First-principles data

monoclinic LuTa3O9 (space group P21/m, No. 11), holes | HSE06 with spin–orbit coupling | Seebeck coefficient at 600 K (doping 1e+18 per cm³) 803 μV/K | Seebeck coefficient at 600 K (doping 1e+19 per cm³) 605 μV/K | Seebeck coefficient at 600 K (doping 1e+20 per cm³) 407 μV/K | Seebeck coefficient at 600 K (doping 1e+21 per cm³) 211 μV/K
AgP2 (space group P21/c), holes | HSE06 with spin–orbit coupling | Seebeck coefficient at 600 K (doping 1e+18 per cm³) 514 μV/K | Seebeck coefficient at 600 K (doping 1e+19 per cm³) 320 μV/K | Seebeck coefficient at 600 K (doping 1e+20 per cm³) 163 μV/K | Seebeck coefficient at 600 K (doping 1e+21 per cm³) 76 μV/K
tetragonal ZnBeSe2 (space group I-42d, No. 122), conduction electrons | r²SCAN with spin–orbit coupling | Seebeck coefficient at 600 K (doping 1e+18 per cm³) -514 μV/K | Seebeck coefficient at 600 K (doping 1e+19 per cm³) -319 μV/K | Seebeck coefficient at 600 K (doping 1e+20 per cm³) -158 μV/K | Seebeck coefficient at 600 K (doping 1e+21 per cm³) -73 μV/K
tetragonal AgCuInGaTe4 (space group I-4, No. 82), conduction electrons | HSE06 with spin–orbit coupling | Seebeck coefficient at 600 K (doping 1e+18 per cm³) -289 μV/K | Seebeck coefficient at 600 K (doping 1e+19 per cm³) -132 μV/K | Seebeck coefficient at 600 K (doping 1e+20 per cm³) -91 μV/K